With r2SCAN+rVV10, we obtain for Sr2CuAu3Sb4 (P-4m2) a free-carrier plasma frequency of 4.35 eV, an rms Fermi velocity ⟨v_F²⟩^(1/2) of 8.04 ×10⁵ m/s, a bulk resistivity × electron mean free path of 22.4 ×10⁻¹⁶ Ω m², a lowest plasma frequency ωp of 2.18 eV, a maximum Drude plasma frequency of 5.10 eV and a resistivity × MFP along the best axis of 16.5 ×10⁻¹⁶ Ω m².

Calculations on Sn7Rh2La3 (Cmmm) with DFT (r2SCAN) yield a free-carrier plasma frequency of 3.50 eV, an rms Fermi velocity ⟨v_F²⟩^(1/2) of 4.71 ×10⁵ m/s, a bulk resistivity × electron mean free path of 20.3 ×10⁻¹⁶ Ω m², a lowest plasma frequency ωp of 2.26 eV, a maximum Drude plasma frequency of 4.08 eV and a resistivity × MFP along the best axis of 15.2 ×10⁻¹⁶ Ω m².